Ga2GeS (#122) by r2SCAN + spin-orbit coupling (remark: The undoped crystal's own electrons and holes change the coefficient by 10 μV/K or more up to 10¹⁸ per cm³ at 900 K, and the second set's often at heavier doping and lower temperature too. Those values hang on the gap, and on giving electrons and holes the same relaxation time. r2SCAN usually makes a gap too narrow. HSE06 gives these bands a gap of 1.54 eV) → thermoelectric power of the undoped crystal at 900 K -491 μV/K
BaCdSbF (P4/nmm) by HSE06 + spin-orbit coupling → a-axis Seebeck coefficient αa (undoped, T = 600 K) -225 μV/K, a-axis Seebeck coefficient αa (undoped, T = 900 K) -171 μV/K, thermoelectric power of the undoped crystal parallel to the c axis at 600 K -625 μV/K, thermoelectric power of the undoped crystal parallel to the c axis at 900 K -423 μV/K
SrZrSe3 (#62) by HSE06 + spin-orbit coupling → a-axis Seebeck coefficient αa (undoped, T = 600 K) 332 μV/K, a-axis Seebeck coefficient αa (undoped, T = 900 K) 234 μV/K, intrinsic Seebeck coefficient along the b axis at 600 K -158 μV/K, intrinsic Seebeck coefficient along the b axis at 900 K -141 μV/K
SrZn2N2 (#164) by r2SCAN + spin-orbit coupling (remark: The undoped crystal's own electrons and holes change the coefficient by 10 μV/K or more up to 10¹⁸ per cm³ at 900 K, and the second set's often at heavier doping and lower temperature too. Those values hang on the gap, and on giving electrons and holes the same relaxation time. r2SCAN usually makes a gap too narrow. HSE06 gives these bands a gap of 1.65 eV) → a-axis Seebeck coefficient αa (undoped, T = 600 K) -514 μV/K, a-axis Seebeck coefficient αa (undoped, T = 900 K) -334 μV/K, thermoelectric power of the undoped crystal parallel to the c axis at 600 K -619 μV/K, thermoelectric power of the undoped crystal parallel to the c axis at 900 K -400 μV/K
CaSc2S4 (#62) by r2SCAN + spin-orbit coupling → a-axis Seebeck coefficient αa (undoped, T = 900 K) 555 μV/K, intrinsic Seebeck coefficient along the b axis at 900 K -641 μV/K
TlTbSe2 (#166) by DFT-HSE06 → thermoelectric power of the undoped crystal at 900 K 375 μV/K
Ba2BiInSe5 (#36) by HSE06 + spin-orbit coupling → a-axis Seebeck coefficient αa (undoped, T = 900 K) -468 μV/K, intrinsic Seebeck coefficient along the b axis at 900 K -201 μV/K, thermoelectric power of the undoped crystal parallel to the c axis at 900 K 613 μV/K
As2Se3 (#12) by r2SCAN + spin-orbit coupling (remark: The undoped crystal's own electrons and holes change the coefficient by 10 μV/K or more up to 10¹⁸ per cm³ at 600 K and up to 10¹⁹ at 900 K, and the second set's often at heavier doping and lower temperature too. Those values, of which some even have their sign reversed, hang on the gap, and on giving electrons and holes the same relaxation time. r2SCAN usually makes a gap too narrow. HSE06 gives these bands a gap of 1.03 eV) → undoped Seebeck coefficient along the best-conducting direction at 600 K -405 μV/K, undoped Seebeck coefficient along the best-conducting direction at 900 K -291 μV/K, undoped Seebeck coefficient along the second-best conducting direction at 600 K -294 μV/K, undoped Seebeck coefficient along the second-best conducting direction at 900 K -183 μV/K
AuO (#15) by HSE06 + spin-orbit coupling → undoped Seebeck coefficient along the best-conducting direction at 300 K 86 μV/K, undoped Seebeck coefficient along the best-conducting direction at 600 K 60 μV/K, undoped Seebeck coefficient along the best-conducting direction at 900 K 52 μV/K, undoped Seebeck coefficient along the second-best conducting direction at 300 K 22 μV/K, undoped Seebeck coefficient along the second-best conducting direction at 600 K -30 μV/K, undoped Seebeck coefficient along the second-best conducting direction at 900 K -66 μV/K
AgMnO4 (#14) by HSE06 + spin-orbit coupling → undoped Seebeck coefficient along the best-conducting direction at 900 K 224 μV/K, intrinsic thermopower along the third most conductive direction at 900 K 478 μV/K
CuN3 (#141) by r2SCAN + spin-orbit coupling (remark: The undoped crystal's own electrons and holes change the coefficient by 10 μV/K or more up to 10¹⁸ per cm³ at 900 K, and the second set's often at heavier doping and lower temperature too. Those values hang on the gap, and on giving electrons and holes the same relaxation time. r2SCAN usually makes a gap too narrow. HSE06 gives these bands a gap of 2.03 eV) → a-axis Seebeck coefficient αa (undoped, T = 600 K) 77 μV/K, a-axis Seebeck coefficient αa (undoped, T = 900 K) 61 μV/K, thermoelectric power of the undoped crystal parallel to the c axis at 600 K -145 μV/K, thermoelectric power of the undoped crystal parallel to the c axis at 900 K -81 μV/K
ErB2C2 (#127) by r2SCAN + spin-orbit coupling (remark: The undoped crystal's own electrons and holes change the coefficient by 10 μV/K or more up to 10²¹ per cm³ at 300 K, up to 10²¹ at 600 K and up to 10²¹ at 900 K, and the second set's often at heavier doping and lower temperature too. Those values, of which some even have their sign reversed, hang on the overlap, and on giving electrons and holes the same relaxation time. r2SCAN can close a real gap. In the DFT code and without spin-orbit coupling, HSE06 gives these bands no gap) → thermoelectric power of the undoped crystal at 300 K -6 μV/K, thermoelectric power of the undoped crystal at 600 K -10 μV/K, thermoelectric power of the undoped crystal at 900 K -13 μV/K
ZrSnTe4 (#36) by HSE06 + spin-orbit coupling → thermoelectric power of the undoped crystal at 300 K 101 μV/K, thermoelectric power of the undoped crystal at 600 K 48 μV/K, thermoelectric power of the undoped crystal at 900 K 44 μV/K
RbAuBr4 (#14) by r2SCAN + spin-orbit coupling (remark: The undoped crystal's own electrons and holes change the coefficient by 10 μV/K or more up to 10¹⁸ per cm³ at 900 K, and the second set's often at heavier doping and lower temperature too. Those values hang on the gap, and on giving electrons and holes the same relaxation time. r2SCAN usually makes a gap too narrow; The holes are so heavy that they may hop rather than move in bands, which the calculation assumes) → thermoelectric power of the undoped crystal at 900 K -136 μV/K
RbZn4P3 (#123) by r2SCAN + spin-orbit coupling (remark: The undoped crystal's own electrons and holes change the coefficient by 10 μV/K or more up to 10¹⁹ per cm³ at 600 K and up to 10²⁰ at 900 K, and the second set's often at heavier doping and lower temperature too. Those values, of which some even have their sign reversed, hang on the gap, and on giving electrons and holes the same relaxation time. r2SCAN usually makes a gap too narrow. HSE06 gives these bands a gap of 0.96 eV) → thermoelectric power of the undoped crystal at 300 K -377 μV/K, thermoelectric power of the undoped crystal at 600 K -198 μV/K, thermoelectric power of the undoped crystal at 900 K -128 μV/K
CuNbO3 (#14) by r2SCAN + spin-orbit coupling (remark: The undoped crystal's own electrons and holes change the coefficient by 10 μV/K or more up to 10¹⁸ per cm³ at 600 K and up to 10²⁰ at 900 K, and the second set's often at heavier doping and lower temperature too. Those values, of which some even have their sign reversed, hang on the gap, and on giving electrons and holes the same relaxation time. r2SCAN usually makes a gap too narrow. HSE06 gives these bands a gap of 1.80 eV) → undoped Seebeck coefficient along the best-conducting direction at 600 K -375 μV/K, undoped Seebeck coefficient along the best-conducting direction at 900 K -490 μV/K, undoped Seebeck coefficient along the second-best conducting direction at 600 K -623 μV/K, undoped Seebeck coefficient along the second-best conducting direction at 900 K -345 μV/K, intrinsic thermopower along the third most conductive direction at 600 K -508 μV/K, intrinsic thermopower along the third most conductive direction at 900 K -468 μV/K
Ta2NiRuSn2 (#122) by HSE06 + spin-orbit coupling → thermoelectric power of the undoped crystal at 600 K -136 μV/K, thermoelectric power of the undoped crystal at 900 K -154 μV/K
Cu2InAlTe4 (#82) by r2SCAN + spin-orbit coupling (remark: The undoped crystal's own electrons and holes change the coefficient by 10 μV/K or more up to 10¹⁸ per cm³ at 900 K, and the second set's often at heavier doping and lower temperature too. Those values hang on the gap, and on giving electrons and holes the same relaxation time. r2SCAN usually makes a gap too narrow. HSE06 gives these bands a gap of 1.34 eV) → a-axis Seebeck coefficient αa (undoped, T = 600 K) -337 μV/K, a-axis Seebeck coefficient αa (undoped, T = 900 K) -209 μV/K, thermoelectric power of the undoped crystal parallel to the c axis at 600 K -179 μV/K, thermoelectric power of the undoped crystal parallel to the c axis at 900 K -36 μV/K
Ba2TaO3N (#63) by r2SCAN + spin-orbit coupling → thermoelectric power of the undoped crystal at 900 K -260 μV/K
Ca2Mg2As2O (#139) by HSE06 + spin-orbit coupling → a-axis Seebeck coefficient αa (undoped, T = 900 K) -482 μV/K
AgBiSCl2 (#63) by HSE06 + spin-orbit coupling → a-axis Seebeck coefficient αa (undoped, T = 900 K) -830 μV/K, intrinsic Seebeck coefficient along the b axis at 900 K 748 μV/K, thermoelectric power of the undoped crystal parallel to the c axis at 900 K 162 μV/K
AgBiO3 (R-3) by r2SCAN + spin-orbit coupling (remark: The undoped crystal's own electrons and holes change the coefficient by 10 μV/K or more up to 10²¹ per cm³ at 300 K, up to 10²¹ at 600 K and up to 10²¹ at 900 K, and the second set's often at heavier doping and lower temperature too. Those values, of which some even have their sign reversed, hang on the overlap, and on giving electrons and holes the same relaxation time. r2SCAN can close a real gap. HSE06 gives these bands no gap) → thermoelectric power of the undoped crystal at 300 K -20 μV/K, thermoelectric power of the undoped crystal at 600 K -43 μV/K, thermoelectric power of the undoped crystal at 900 K -52 μV/K
La2PtO4 (Cmce) by HSE06 + spin-orbit coupling → a-axis Seebeck coefficient αa (undoped, T = 900 K) 1076 μV/K, intrinsic Seebeck coefficient along the b axis at 900 K -514 μV/K, thermoelectric power of the undoped crystal parallel to the c axis at 900 K -511 μV/K
MgBeSi2As4 (I-4) by r2SCAN + spin-orbit coupling → thermoelectric power of the undoped crystal at 900 K -199 μV/K
ZrSnS3 (#62) by HSE06 + spin-orbit coupling → thermoelectric power of the undoped crystal at 900 K -132 μV/K
AgSbTeO6 (#163) by r2SCAN + spin-orbit coupling (remark: The undoped crystal's own electrons and holes change the coefficient by 10 μV/K or more up to 10¹⁸ per cm³ at 600 K and up to 10²⁰ at 900 K, and the second set's often at heavier doping and lower temperature too. Those values, of which some even have their sign reversed, hang on the gap, and on giving electrons and holes the same relaxation time. r2SCAN usually makes a gap too narrow. HSE06 gives these bands a gap of 1.85 eV) → thermoelectric power of the undoped crystal at 600 K -363 μV/K, thermoelectric power of the undoped crystal at 900 K -262 μV/K
La5GaSe8 (#82) by r2SCAN + spin-orbit coupling → thermoelectric power of the undoped crystal at 900 K 153 μV/K
K2NiAs2 (Cmcm) by HSE06 + spin-orbit coupling → a-axis Seebeck coefficient αa (undoped, T = 900 K) -889 μV/K, intrinsic Seebeck coefficient along the b axis at 900 K -446 μV/K, thermoelectric power of the undoped crystal parallel to the c axis at 900 K 114 μV/K
AgVTeO6 (#163) by r2SCAN + spin-orbit coupling (remark: The undoped crystal's own electrons and holes change the coefficient by 10 μV/K or more up to 10¹⁹ per cm³ at 300 K, up to 10²⁰ at 600 K and up to 10²¹ at 900 K, and the second set's often at heavier doping and lower temperature too. Those values, of which some even have their sign reversed, hang on the gap, and on giving electrons and holes the same relaxation time. r2SCAN usually makes a gap too narrow. HSE06 gives these bands a gap of 1.08 eV) → thermoelectric power of the undoped crystal at 300 K -64 μV/K, thermoelectric power of the undoped crystal at 600 K -61 μV/K, thermoelectric power of the undoped crystal at 900 K -57 μV/K
BiGeTe3 (#162) by HSE06 + spin-orbit coupling → thermoelectric power of the undoped crystal at 300 K -117 μV/K, thermoelectric power of the undoped crystal at 600 K -91 μV/K, thermoelectric power of the undoped crystal at 900 K -66 μV/K
WN2 (#227) by r2SCAN + spin-orbit coupling (remark: The undoped crystal's own electrons and holes change the coefficient by 10 μV/K or more up to 10¹⁸ per cm³ at 900 K, and the second set's often at heavier doping and lower temperature too. Those values hang on the gap, and on giving electrons and holes the same relaxation time. r2SCAN usually makes a gap too narrow. HSE06 gives these bands a gap of 1.36 eV) → thermoelectric power of the undoped crystal at 600 K -197 μV/K, thermoelectric power of the undoped crystal at 900 K -138 μV/K
Cu2SiO3 (Imm2) by r2SCAN + spin-orbit coupling (remark: The undoped crystal's own electrons and holes change the coefficient by 10 μV/K or more up to 10¹⁸ per cm³ at 600 K and up to 10¹⁹ at 900 K, and the second set's often at heavier doping and lower temperature too. Those values, of which some even have their sign reversed, hang on the gap, and on giving electrons and holes the same relaxation time. r2SCAN usually makes a gap too narrow. HSE06 gives these bands a gap of 2.34 eV; The holes are so heavy that they may hop rather than move in bands, which the calculation assumes) → a-axis Seebeck coefficient αa (undoped, T = 600 K) -681 μV/K, a-axis Seebeck coefficient αa (undoped, T = 900 K) -475 μV/K, intrinsic Seebeck coefficient along the b axis at 600 K -729 μV/K, intrinsic Seebeck coefficient along the b axis at 900 K -507 μV/K, thermoelectric power of the undoped crystal parallel to the c axis at 600 K -583 μV/K, thermoelectric power of the undoped crystal parallel to the c axis at 900 K -420 μV/K